First-principles data

With r2SCAN + SOC, we obtain for Rb2Sn(IO3)6 (R-3) a spin splitting ΔEVB of 0.00 meV, a spin-splitting parameter α of the valence band of 0.00 eV Å, a CB spin splitting of 0.00 meV and a coefficient α of the linear-in-k spin splitting in the conduction band of 0.00 eV Å.

Calculations on durangite (NaAl(AsO4)F) with r2SCAN + SOC yield a spin splitting ΔEVB of 0.00 meV, a spin-splitting parameter α of the valence band of 0.00 eV Å, a CB spin splitting of 0.00 meV and a coefficient α of the linear-in-k spin splitting in the conduction band of 0.00 eV Å.

With r2SCAN + SOC, we obtain for Na2PdSe2 (Cmc21) a spin splitting ΔEVB of 4 meV, a spin-splitting parameter α of the valence band of 0.09 eV Å and a CB spin splitting of 1 meV.

With r2SCAN + SOC, we obtain for Na6SrI8 (Fm-3m) a spin splitting ΔEVB of 0.00 meV, a spin-splitting parameter α of the valence band of 0.00 eV Å, a CB spin splitting of 0.00 meV and a coefficient α of the linear-in-k spin splitting in the conduction band of 0.00 eV Å.

With r2SCAN + SOC, we obtain for SiO2 (C2/m) a spin splitting ΔEVB of 0.00 meV, a spin-splitting parameter α of the valence band of 0.00 eV Å, a CB spin splitting of 0.00 meV and a coefficient α of the linear-in-k spin splitting in the conduction band of 0.00 eV Å.

With r2SCAN + SOC, we obtain for RbKAu2S2 (Amm2) a spin splitting ΔEVB of 0.00 meV, a CB spin splitting of 8 meV and a coefficient α of the linear-in-k spin splitting in the conduction band of 0.19 eV Å.

With r2SCAN + SOC, we obtain for cisplatin (Pt(NH3)2Cl2) a spin splitting ΔEVB of 0.00 meV, a spin-splitting parameter α of the valence band of 0.00 eV Å, a CB spin splitting of 0.00 meV and a coefficient α of the linear-in-k spin splitting in the conduction band of 0.00 eV Å.

With r2SCAN + SOC, we obtain for Y2CrO6 (I-42m) a spin splitting ΔEVB of 0.00 meV and a CB spin splitting of 0.00 meV.

Calculations on HgGe2I4 (R-3m) with r2SCAN + SOC yield a spin splitting ΔEVB of 0.00 meV, a spin-splitting parameter α of the valence band of 0.00 eV Å, a CB spin splitting of 0.00 meV and a coefficient α of the linear-in-k spin splitting in the conduction band of 0.00 eV Å.

With r2SCAN + SOC, we obtain for CsKHgBr4 (P21/m) a spin splitting ΔEVB of 0.00 meV, a spin-splitting parameter α of the valence band of 0.00 eV Å, a CB spin splitting of 0.00 meV and a coefficient α of the linear-in-k spin splitting in the conduction band of 0.00 eV Å.

With r2SCAN + SOC, we obtain for breyite (CaSiO3) (P-1) a spin splitting ΔEVB of 0.00 meV, a spin-splitting parameter α of the valence band of 0.00 eV Å, a CB spin splitting of 0.00 meV and a coefficient α of the linear-in-k spin splitting in the conduction band of 0.00 eV Å.

With r2SCAN + SOC, we obtain for C11H13ClN2O (P-1) a spin splitting ΔEVB of 0.00 meV, a spin-splitting parameter α of the valence band of 0.00 eV Å, a CB spin splitting of 0.00 meV and a coefficient α of the linear-in-k spin splitting in the conduction band of 0.00 eV Å.

Calculations on K6Na3GaSb4 (P63/mmc) with r2SCAN + SOC yield a spin splitting ΔEVB of 0.00 meV, a spin-splitting parameter α of the valence band of 0.00 eV Å, a CB spin splitting of 0.00 meV and a coefficient α of the linear-in-k spin splitting in the conduction band of 0.00 eV Å.

Calculations on C10H18N2O7 (Pc) with r2SCAN + SOC yield a spin splitting ΔEVB of 1 meV and a CB spin splitting of 0.00 meV.

Calculations on Sc(ClO4)2(OH)·H2O (P21/c) with r2SCAN + SOC yield a spin splitting ΔEVB of 0.00 meV, a spin-splitting parameter α of the valence band of 0.00 eV Å, a CB spin splitting of 0.00 meV and a coefficient α of the linear-in-k spin splitting in the conduction band of 0.00 eV Å.

With r2SCAN + SOC, we obtain for Cs2LiAgF4 (I-4) a spin splitting ΔEVB of 8 meV and a CB spin splitting of 0.00 meV.

With r2SCAN + SOC, we obtain for CsLuZnSe3 (Cmcm) a spin splitting ΔEVB of 0.00 meV, a spin-splitting parameter α of the valence band of 0.00 eV Å, a CB spin splitting of 0.00 meV and a coefficient α of the linear-in-k spin splitting in the conduction band of 0.00 eV Å.

With r2SCAN + SOC, we obtain for Tl2BaSnSe4 (I-42m) a spin splitting ΔEVB of 0.00 meV and a CB spin splitting of 120 meV.

Calculations on AuO(OH) (P-1) with r2SCAN + SOC yield a spin splitting ΔEVB of 0.00 meV, a spin-splitting parameter α of the valence band of 0.00 eV Å, a CB spin splitting of 0.00 meV and a coefficient α of the linear-in-k spin splitting in the conduction band of 0.00 eV Å.

Calculations on Ca3Sc2Ge3O12 (Ia-3d) with r2SCAN + SOC yield a spin splitting ΔEVB of 0.00 meV, a spin-splitting parameter α of the valence band of 0.00 eV Å, a CB spin splitting of 0.00 meV and a coefficient α of the linear-in-k spin splitting in the conduction band of 0.00 eV Å.

Calculations on ordered AgGaSe1.5S0.5 (C2) with r2SCAN + SOC yield a spin splitting ΔEVB of 21 meV, a spin-splitting parameter α of the valence band of 0.33 eV Å, a CB spin splitting of 1 meV and a coefficient α of the linear-in-k spin splitting in the conduction band of 0.10 eV Å.

Calculations on KRhZnH6 (P312) with r2SCAN + SOC yield a spin splitting ΔEVB of 65 meV and a CB spin splitting of 32 meV.

With r2SCAN + SOC, we obtain for YSbTe (Pnma) a spin splitting ΔEVB of 0.00 meV, a spin-splitting parameter α of the valence band of 0.00 eV Å, a CB spin splitting of 0.00 meV and a coefficient α of the linear-in-k spin splitting in the conduction band of 0.00 eV Å.

With r2SCAN + SOC, we obtain for C11H8N4 (P21/m) a spin splitting ΔEVB of 0.00 meV, a spin-splitting parameter α of the valence band of 0.00 eV Å, a CB spin splitting of 0.00 meV and a coefficient α of the linear-in-k spin splitting in the conduction band of 0.00 eV Å.